[DFT-r2SCAN] Hg₂P₃Cl [C2/c, monoclinic]: electron Frohlich coupling = 0.823, electron polaron binding = 13 meV, electron polaron mass = 0.40 m_e, hole Frohlich coupling = 1.04, hole polaron binding = 17 meV, hole polaron mass = 0.67 m_e
[DFT-r2SCAN] InZnSc₂ [P4/mmm, tetragonal]: mean Bader basin volume (Sc) = 12.9 Å³, mean Bader basin volume (Zn) = 25.3 Å³, mean Bader basin volume (In) = 30.9 Å³
[r2SCAN shifted to the HSE06 gap+SOC] AgBi(CO3)2 [C2/c]: onset of direct absorption at 1 per μm = 4.05 eV, theoretical onset above band gap = 0.17 eV, onset of direct absorption at 10 per μm = 4.19 eV, direct absorption at 589 nm = 0.00 per μm, efficiency of an ideal solar cell 0.5 μm thick by direct absorption = 0.0 %
[DFT-r2SCAN] InAu₈Ca₃ [R3m, rhombohedral]: interband ε2 (3 eV) = 8.0, interband ε2 (5 eV) = 5.0
[DFT-r2SCAN] InCoFeNb [F4̄3m, cubic]: reflectance (450 nm) = 54 %, reflectance (550 nm) = 50 %, reflectance (633 nm) = 52 %, reflectance (650 nm) = 52 %
[DFT-r2SCAN] Zn₅AgRh₄ [P4/mmm, tetragonal]: mean Bader basin volume (Rh) = 16.3 Å³, mean Bader basin volume (Ag) = 17.2 Å³, mean Bader basin volume (Zn) = 10.9 Å³
[DFT-HSE06] Si, interstitial nickel adjacent to a substitutional sulfur impurity (Niᵢ–S(Si)): binding energy (positive if they attract) (S_Si(+2) + Ni_i(0) → S_Si–Ni_i(+2)) = 0.14 eV, binding energy (positive if they attract) (S_Si(+1) + Ni_i(0) → S_Si–Ni_i(+1)) = 0.19 eV, binding energy (positive if they attract) (S_Si(0) + Ni_i(0) → S_Si–Ni_i(0)) = 0.56 eV
[DFT-r2SCAN] RuTbGe [Pnma, orthorhombic]: reflectance (450 nm) = 47 %, reflectance (550 nm) = 44 %, reflectance (633 nm) = 49 %, reflectance (650 nm) = 50 %
[r2SCAN+U] CaCo0.5Mg0.5Si2O6 [C2/c], random alloy: density = 3.51 g/cm³, volume above Vegard's law = 0.0 %
[DFT-PBEsol] LaAsO4 [I41/a]: volume = 13.1 Å³ per atom
[r2SCAN with HSE06 band edges] RbHfF5 [Cmce], Ba on Rb's site, in the growth that favours it most (remark: further charges may be stable): formation energy with Fermi level in mid gap = -1.68 eV
[r2SCAN+rVV10] I4/mmm WSi2(001) on P-4m2 HgCdTe2(001) [zincblende (100)]: shortest distance across = 2.50 Å, interface dipole = 0.31 eV
[PET-MAD] (010) TiHfBC surface [Cmcm, orthorhombic]: adsorption energy of whole NH3 by a learned potential, which relaxed the structures = -1.13 eV
[DFT-r2SCAN] IrPb₂LiO₆ [R3, rhombohedral]: site moments (Ir) = 0.29 μB
[DFT-r2SCAN] Ga₇AuSr₂ [P4̄m2, tetragonal]: unscreened plasma energy of free electrons = 4.86 eV, least unscreened plasma energy over polarisations = 3.21 eV, lowest plasmon = 12.85 eV, plasmonic quality −ε1/ε2 at 633 nm = 0.06, sunlight absorbed by an opaque piece = 38 %, daylight through a 10 nm film = 19 %
[DFT-r2SCAN] Sc₆PtSe₅ [C2/m, monoclinic]: wavelength (dip in reflectance) = 400 nm, reflectance (dip in reflectance) = 15 %
[DFT-r2SCAN] Ti₂S₃ [P6₃/mmc, hexagonal] (remark: the magnetic order is undecided): largest atomic moment = 0.65 μB, magnetisation = 0.00 T, size of the spin polarisation at Fermi level = 0.00 %, lead of parallel spins over the best other order = -2 meV per magnetic atom
[PET-OMat-S (machine-learned potential)] Co₄Fe₂Si₃Ge [Pmm2, orthorhombic], +1% uniaxial strain parallel to [001]: energy relative to the unstrained cell = 0.865 meV/atom, uniaxial stress, positive in tension = 2.243 GPa
[r2SCAN+rVV10] LuCmSe₃ [Cmcm, orthorhombic]: net moment = 0.00 μB per formula unit
[DFT-r2SCAN] LaYNi2Si2 [P-3m1]: unscreened plasma energy of free electrons = 4.46 eV, least unscreened plasma energy over polarisations = 2.81 eV, lowest plasmon = 14.39 eV, plasmonic quality −ε1/ε2 at 633 nm = 0.51, sunlight absorbed by an opaque piece = 39 %, daylight through a 10 nm film = 41 %
[r2SCAN+rVV10] tetragonal WSi₂(110)/cubic Si(111): shortest distance across = 2.45 Å
[DFT-r2SCAN] MnCuSbS₄ [Imma, orthorhombic]: energy of formation = -0.50 eV per atom
[r2SCAN+rVV10] Ca5Sn2As6 [Pbam], (100) surface: surface energy = 0.65 J/m²
[r2SCAN+rVV10] GaScSr₂Se₅ [Cmc2₁, orthorhombic]: electron mass (along a) = 0.19 m_e, electron mass (along c) = 0.38 m_e, electron mass (along b) = 2.3 m_e